When Sr3(BO3)As [No. 194] is calculated with r2SCAN meta-GGA, the F_vib(50 K) is 64 meV per atom, the F_vib(100 K) is 61 meV per atom, the F_vib(200 K) is 46 meV per atom, the F_vib(298 K) is 23 meV per atom, the F_vib(600 K) is -86 meV per atom and the F_vib(1000 K) is -284 meV per atom.
We ran r2SCAN meta-GGA on LiBa3IrO6 [No. 15] and found that its F_vib(50 K) is 50 meV per atom, its F_vib(100 K) is 47 meV per atom, its F_vib(200 K) is 34 meV per atom, its F_vib(298 K) is 11 meV per atom, its F_vib(600 K) is -97 meV per atom and its F_vib(1000 K) is -298 meV per atom.